Simulation summary

Q: What does r2SCAN+rVV10 give for glassy AsSbSe (atomic ratio As:Sb:Se = 25:14:61) (remark: a learned potential made the glass)?
A: The site-averaged As Born charge is 1.77 e, the site-averaged Sb Born charge is 2.86 e and the site-averaged Se Born charge is -1.39 e.

Q: What does r2SCAN+rVV10 give for glassy In–Si–O (35.3 at.% In, 3.9 at.% Si and 60.8 at.% O) (remark: a learned potential made the glass)?
A: The site-averaged In Born charge is 3.25 e, the site-averaged O Born charge is -2.10 e and the site-averaged Si Born charge is 3.25 e.

Task: estimate the r2SCAN+rVV10 result for glassy SiB1.875C2.188N1.188 (ρ = 2.620 g/cm³) (remark: a learned potential made the glass).
Answer: site-averaged B Born charge 1.45 e, site-averaged C Born charge -1.33 e, site-averaged N Born charge -2.64 e and site-averaged Si Born charge 3.32 e

Task: estimate the r2SCAN+rVV10 result for glassy Si–Ca–Mg–B–O–N (25.9 at.% Si, 6.4 at.% Ca, 5.5 at.% Mg, 4.7 at.% B, 31.7 at.% O and 25.9 at.% N) (remark: a learned potential made the glass).
Answer: site-averaged B Born charge 1.87 e, site-averaged Ca Born charge 2.41 e, site-averaged Mg Born charge 2.05 e, site-averaged N Born charge -2.17 e, site-averaged O Born charge -1.87 e and site-averaged Si Born charge 3.11 e

Q: What does r2SCAN+rVV10 give for glassy Sn–Zn–In–O (23.5 at.% Sn, 9.7 at.% Zn, 4.1 at.% In and 62.8 at.% O) (remark: a learned potential made the glass)?
A: The site-averaged In Born charge is 3.33 e, the site-averaged O Born charge is -2.08 e, the site-averaged Sn Born charge is 4.06 e and the site-averaged Zn Born charge is 2.22 e.

Task: estimate the r2SCAN+rVV10 result for amorphous Hf86La14 oxide (remark: a learned potential made the glass).
Answer: site-averaged Hf Born charge 4.92 e, site-averaged La Born charge 4.31 e and site-averaged O Born charge -2.50 e

Q: What does r2SCAN+rVV10 give for glassy Zr–Si–O–N (18.8 at.% Zr, 18 at.% Si, 42.3 at.% O and 20.9 at.% N) (remark: a learned potential made the glass)?
A: The site-averaged N Born charge is -2.72 e, the site-averaged O Born charge is -2.27 e, the site-averaged Si Born charge is 3.50 e and the site-averaged Zr Born charge is 4.78 e.

Q: What does r2SCAN+rVV10 give for amorphous Al56Hf44 oxynitride with 45% N (remark: a learned potential made the glass)?
A: The site-averaged Al Born charge is 2.85 e, the site-averaged Hf Born charge is 4.53 e, the site-averaged N Born charge is -2.84 e and the site-averaged O Born charge is -2.35 e.

Q: What does r2SCAN+rVV10 give for glassy GeTeSe (atomic ratio Ge:Te:Se = 27:17:56) (remark: a learned potential made the glass)?
A: The site-averaged Ge Born charge is 2.43 e, the site-averaged Se Born charge is -1.19 e and the site-averaged Te Born charge is 0.09 e.

Q: What does r2SCAN+rVV10 give for glassy AsSbTeSe (atomic ratio As:Sb:Te:Se = 12:31:5:52) (remark: a learned potential made the glass)?
A: The site-averaged As Born charge is 1.30 e, the site-averaged Sb Born charge is 3.08 e, the site-averaged Se Born charge is -1.98 e and the site-averaged Te Born charge is -1.58 e.

Task: estimate the r2SCAN+rVV10 result for amorphous Sn58Ge28In14 oxide (remark: a learned potential made the glass).
Answer: site-averaged Ge Born charge 3.57 e, site-averaged In Born charge 3.41 e, site-averaged O Born charge -1.99 e and site-averaged Sn Born charge 4.07 e

Q: What does r2SCAN+rVV10 give for glassy Si–Mg–O (32 at.% Si, 2 at.% Mg and 66 at.% O) (remark: a learned potential made the glass)?
A: The site-averaged Mg Born charge is 1.97 e, the site-averaged O Born charge is -1.59 e and the site-averaged Si Born charge is 3.17 e.

Q: What does r2SCAN+rVV10 give for glassy PSe (atomic ratio P:Se = 11:89) (remark: a learned potential made the glass)?
A: The site-averaged P Born charge is 1.57 e and the site-averaged Se Born charge is -0.20 e.

Q: What does r2SCAN+rVV10 give for glassy In–Ga–Sn–O (17.8 at.% In, 14.3 at.% Ga, 6.6 at.% Sn and 61.3 at.% O) (remark: a learned potential made the glass)?
A: The site-averaged Ga Born charge is 2.97 e, the site-averaged In Born charge is 3.28 e, the site-averaged O Born charge is -2.08 e and the site-averaged Sn Born charge is 4.00 e.

Q: What does r2SCAN+rVV10 give for glassy Si–B–O–N (30.6 at.% Si, 9.1 at.% B, 31.4 at.% O and 29 at.% N) (remark: a learned potential made the glass)?
A: The site-averaged B Born charge is 1.97 e, the site-averaged N Born charge is -2.09 e, the site-averaged O Born charge is -1.78 e and the site-averaged Si Born charge is 3.22 e.

Task: estimate the r2SCAN+rVV10 result for glassy Nb–Ti–O (20.6 at.% Nb, 9.3 at.% Ti and 70.1 at.% O) (remark: a learned potential made the glass).
Answer: site-averaged Nb Born charge 6.44 e, site-averaged O Born charge -2.61 e and site-averaged Ti Born charge 5.44 e

Q: What does r2SCAN+rVV10 give for glassy Ti–Pb–O (28.6 at.% Ti, 7.1 at.% Pb and 64.3 at.% O) (remark: a learned potential made the glass)?
A: The site-averaged O Born charge is -2.68 e, the site-averaged Pb Born charge is 3.43 e and the site-averaged Ti Born charge is 5.17 e.

Q: What does r2SCAN+rVV10 give for amorphous Ta64Nb27Si9 oxide (remark: a learned potential made the glass)?
A: The site-averaged Nb Born charge is 5.98 e, the site-averaged O Born charge is -2.46 e, the site-averaged Si Born charge is 4.25 e and the site-averaged Ta Born charge is 6.33 e.

Task: estimate the r2SCAN+rVV10 result for glassy Si–B–O (24.6 at.% Si, 10.5 at.% B and 64.9 at.% O) (remark: a learned potential made the glass).
Answer: site-averaged B Born charge 2.15 e, site-averaged O Born charge -1.58 e and site-averaged Si Born charge 3.25 e

Q: What does r2SCAN+rVV10 give for glassy Sn–Ga–In–O (23 at.% Sn, 10.3 at.% Ga, 2.1 at.% In and 64.6 at.% O) (remark: a learned potential made the glass)?
A: The site-averaged Ga Born charge is 3.11 e, the site-averaged In Born charge is 3.43 e, the site-averaged O Born charge is -2.07 e and the site-averaged Sn Born charge is 4.12 e.

Q: What does r2SCAN+rVV10 give for glassy Zr–Ta–O (20.5 at.% Zr, 11 at.% Ta and 68.5 at.% O) (remark: a learned potential made the glass)?
A: The site-averaged O Born charge is -2.55 e, the site-averaged Ta Born charge is 5.98 e and the site-averaged Zr Born charge is 5.30 e.

Task: estimate the r2SCAN+rVV10 result for glassy Si–Al–La–O (13.8 at.% Si, 12.3 at.% Al, 11.2 at.% La and 62.8 at.% O) (remark: a learned potential made the glass).
Answer: site-averaged Al Born charge 2.73 e, site-averaged La Born charge 3.95 e, site-averaged O Born charge -1.93 e and site-averaged Si Born charge 3.17 e

Q: What does r2SCAN+rVV10 give for glassy SiCN:H (47 at.% Si, 30 at.% C, 17 at.% N and 6 at.% H, ρ = 2.497 g/cm³) (remark: a learned potential made the glass)?
A: The site-averaged C Born charge is -2.47 e, the site-averaged H Born charge is -0.41 e, the site-averaged N Born charge is -2.80 e and the site-averaged Si Born charge is 2.63 e.

Task: estimate the r2SCAN+rVV10 result for glassy AsSbS (atomic ratio As:Sb:S = 19:50:31) (remark: a learned potential made the glass).
Answer: site-averaged As Born charge -0.64 e, site-averaged S Born charge -2.68 e and site-averaged Sb Born charge 1.85 e

Task: estimate the r2SCAN+rVV10 result for amorphous Hf52Sc48 oxynitride with 50% N (remark: a learned potential made the glass).
Answer: site-averaged Hf Born charge 4.69 e, site-averaged N Born charge -3.28 e, site-averaged O Born charge -2.70 e and site-averaged Sc Born charge 3.73 e

Q: What does r2SCAN+rVV10 give for glassy Sn–Hf–Al–O (19.3 at.% Sn, 7.9 at.% Hf, 7.3 at.% Al and 65.5 at.% O) (remark: a learned potential made the glass)?
A: The site-averaged Al Born charge is 3.00 e, the site-averaged Hf Born charge is 4.83 e, the site-averaged O Born charge is -2.13 e and the site-averaged Sn Born charge is 4.10 e.

Q: What does r2SCAN+rVV10 give for amorphous Ge26Sb17Se57 (remark: a learned potential made the glass)?
A: The site-averaged Ge Born charge is 2.29 e, the site-averaged Sb Born charge is 2.56 e and the site-averaged Se Born charge is -1.80 e.

Task: estimate the r2SCAN+rVV10 result for glassy Si–Al–O–N (26.4 at.% Si, 14.8 at.% Al, 26.5 at.% O and 32.3 at.% N) (remark: a learned potential made the glass).
Answer: site-averaged Al Born charge 2.82 e, site-averaged N Born charge -2.30 e, site-averaged O Born charge -1.96 e and site-averaged Si Born charge 3.20 e

Q: What does r2SCAN+rVV10 give for glassy GeAsTe (atomic ratio Ge:As:Te = 33:17:50) (remark: a learned potential made the glass)?
A: The site-averaged As Born charge is 0.08 e, the site-averaged Ge Born charge is 2.00 e and the site-averaged Te Born charge is -1.34 e.

Task: estimate the r2SCAN+rVV10 result for glassy GeSbSe (atomic ratio Ge:Sb:Se = 29:18:53) (remark: a learned potential made the glass).
Answer: site-averaged Ge Born charge 2.20 e, site-averaged Sb Born charge 2.15 e and site-averaged Se Born charge -1.94 e

Q: What does r2SCAN+rVV10 give for amorphous Zn62Ga17Si12In9 oxide (remark: a learned potential made the glass)?
A: The site-averaged Ga Born charge is 2.84 e, the site-averaged In Born charge is 3.23 e, the site-averaged O Born charge is -1.97 e, the site-averaged Si Born charge is 3.19 e and the site-averaged Zn Born charge is 2.11 e.

Task: estimate the r2SCAN+rVV10 result for glassy Zr–Ti–La–O (17 at.% Zr, 13.2 at.% Ti, 3.7 at.% La and 66 at.% O) (remark: a learned potential made the glass).
Answer: site-averaged La Born charge 4.45 e, site-averaged O Born charge -2.59 e, site-averaged Ti Born charge 4.88 e and site-averaged Zr Born charge 5.28 e